| Crystal | Symmetry | Method | Result |
|---|---|---|---|
| perovskite potassium magnesium fluoride | Pm-3m | r²SCANh | cell volume V (5 atoms) 62.60 Å³ |
| SrPdZn₂In | Imm2 | AM05 | cell volume V (10 atoms) 213.3 Å³ |
| Ba₂Pt₅Au₁₂ | R-3m | DFT (r2SCAN) | cell volume V (hexagonal axes, 57 atoms) 1115 Å³ |
| Sc₄In₂N | I4/mmm | SOGGA | cell volume V 279.8 Å³; number of formula units Z 2 |
| RbSnCl3 | P21/m | r²SCAN+D3(BJ)-ATM | cell volume V (Z = 2) 321.8 Å³; volume per atom 32.18 Å³ |
| SrGeS₂ | R-3m | hybrid DFT (HSE06) | cell volume V (hexagonal axes, 12 atoms) 285.8 Å³; volume per atom 23.81 Å³ |
| LiInI₂ | I-42d | HSE06+D3 | cell volume V 567.7 Å³; number of formula units Z 4; volume per atom 35.48 Å³ |
| strontium (Sr) | Fm-3m | DFT (PBE) | cell volume V (4 atoms) 226.8 Å³; volume per atom 56.70 Å³ |
| LuGaTeO₆ | P312 | r²SCANh | cell volume V (Z = 1) 106.2 Å³ |
| Sn₂HgBi₂ | P4/mbm | DFT (r2SCAN) | cell volume V (10 atoms) 306.9 Å³ |
| LiLa₂NbO₆ | P2₁/c | DFT (r2SCAN) | cell volume V (20 atoms) 258.1 Å³ |
| SrBi2Po4 | R-3m | DFT (r2SCAN) | cell volume V (hexagonal axes) 816.9 Å³; number of atoms in the cell 21; volume per atom 38.90 Å³ |